Crystal	Space group	Theory	Remark	Result
CoSb2-type rhodium diphosphide	-	HSE06 + SOC	-	intrinsic Seebeck coefficient along the direction of highest electrical conductivity at 600 K 529 uV/K; intrinsic Seebeck coefficient along the direction of highest electrical conductivity at 900 K 360 uV/K; undoped Seebeck coefficient along the second-best conducting direction at 600 K 606 uV/K; undoped Seebeck coefficient along the second-best conducting direction at 900 K 426 uV/K; thermoelectric power of the undoped crystal along its least conducting principal axis at 600 K 377 uV/K; thermoelectric power of the undoped crystal along its least conducting principal axis at 900 K 274 uV/K
anti-Ruddlesden–Popper Ba₄As₂O	-	HSE06 + SOC	-	intrinsic Seebeck coefficient along the a axis at 600 K -240 uV/K; intrinsic Seebeck coefficient along the a axis at 900 K -267 uV/K; thermoelectric power of the undoped crystal parallel to the c axis at 600 K -582 uV/K; thermoelectric power of the undoped crystal parallel to the c axis at 900 K -440 uV/K
BaSrMgBi₂	No. 36	HSE06 + SOC	-	S_undoped(600 K) -21 uV/K; S_undoped(900 K) -35 uV/K
Sr₂TaO₃N	No. 63	r²SCAN + SOC	-	S_undoped(900 K) -240 uV/K
Ba₂CaGa₂As₄	No. 12	HSE06 + SOC	-	thermoelectric power of the undoped crystal along its least conducting principal axis at 300 K -266 uV/K; thermoelectric power of the undoped crystal along its least conducting principal axis at 600 K -196 uV/K; thermoelectric power of the undoped crystal along its least conducting principal axis at 900 K -135 uV/K
InSnSe3	P-1	HSE06 + SOC	-	S_undoped(300 K) 3 uV/K; S_undoped(600 K) 4 uV/K; S_undoped(900 K) 4 uV/K
RhSiTe	No. 14	r²SCAN + SOC	The undoped crystal's own electrons and holes change the coefficient by 10 μV/K or more up to 10¹⁸ per cm³ at 600 K and up to 10¹⁹ at 900 K, and the second set's often at heavier doping and lower temperature too. Those values hang on the gap, and on giving electrons and holes the same relaxation time. r2SCAN usually makes a gap too narrow. HSE06 gives these bands a gap of 0.95 eV	intrinsic Seebeck coefficient along the direction of highest electrical conductivity at 600 K 254 uV/K; intrinsic Seebeck coefficient along the direction of highest electrical conductivity at 900 K 196 uV/K; undoped Seebeck coefficient along the second-best conducting direction at 300 K 384 uV/K; undoped Seebeck coefficient along the second-best conducting direction at 600 K 163 uV/K; undoped Seebeck coefficient along the second-best conducting direction at 900 K 105 uV/K
BaNpO₄(OH)·H₂O	No. 2	r²SCAN + SOC	The undoped crystal's own electrons and holes change the coefficient by 10 μV/K or more up to 10¹⁸ per cm³ at 900 K, and the second set's often at heavier doping and lower temperature too. Those values hang on the gap, and on giving electrons and holes the same relaxation time. r2SCAN usually makes a gap too narrow. HSE06 gives these bands a gap of 3.18 eV; The holes are so heavy that they may hop rather than move in bands, which the calculation assumes	intrinsic Seebeck coefficient along the direction of highest electrical conductivity at 900 K 798 uV/K; undoped Seebeck coefficient along the second-best conducting direction at 900 K 804 uV/K; thermoelectric power of the undoped crystal along its least conducting principal axis at 900 K 784 uV/K
AgGaTeS	No. 9	HSE06 + SOC	-	S_undoped(900 K) -638 uV/K
DyAsS	No. 62	r²SCAN + SOC	The undoped crystal's own electrons and holes change the coefficient by 10 μV/K or more up to 10¹⁹ per cm³ at 300 K, up to 10¹⁹ at 600 K and up to 10²⁰ at 900 K, and the second set's often at heavier doping and lower temperature too. Those values, of which some even have their sign reversed, hang on the gap, and on giving electrons and holes the same relaxation time. r2SCAN usually makes a gap too narrow. In the DFT code and without spin-orbit coupling, HSE06 gives these bands a gap of 0.03 eV	thermoelectric power of the undoped crystal parallel to the c axis at 300 K 43 uV/K; thermoelectric power of the undoped crystal parallel to the c axis at 600 K -25 uV/K; thermoelectric power of the undoped crystal parallel to the c axis at 900 K -50 uV/K
Ge₅Te₄S	No. 44	r²SCAN + SOC	The undoped crystal's own electrons and holes change the coefficient by 10 μV/K or more up to 10¹⁹ per cm³ at 600 K and up to 10¹⁹ at 900 K, and the second set's often at heavier doping and lower temperature too. Those values hang on the gap, and on giving electrons and holes the same relaxation time. r2SCAN usually makes a gap too narrow. HSE06 gives these bands a gap of 0.47 eV	S_undoped(300 K) 268 uV/K; S_undoped(600 K) 155 uV/K; S_undoped(900 K) 102 uV/K
HgGa₄As₄Se	No. 160	r²SCAN + SOC	The undoped crystal's own electrons and holes change the coefficient by 10 μV/K or more up to 10¹⁸ per cm³ at 600 K and up to 10¹⁹ at 900 K, and the second set's often at heavier doping and lower temperature too. Those values, of which some even have their sign reversed, hang on the gap, and on giving electrons and holes the same relaxation time. r2SCAN usually makes a gap too narrow. HSE06 gives these bands a gap of 0.90 eV	S_undoped(300 K) -621 uV/K; S_undoped(600 K) -351 uV/K; S_undoped(900 K) -248 uV/K